Calculated properties

In the lab, unstrained GaSe (phase not stated) shows a refractive index of 2.94 (at 589 nm). r2SCAN+D3(BJ) gives beta-GaSe (space group P6_3/mmc) (+1% uniaxial strain along [0001], other dimensions held) an onset of the high-absorption region (α ≥ 10/μm) of 3.159 eV, a power reflection coefficient at 589 nm of 24.49 %, an optical constant n at 589 nm of 2.958, an imaginary part of the refractive index at 589 nm of 0.046, an optical constant n at 193 nm of 1.853 and an imaginary part of the refractive index at 193 nm of 2.014.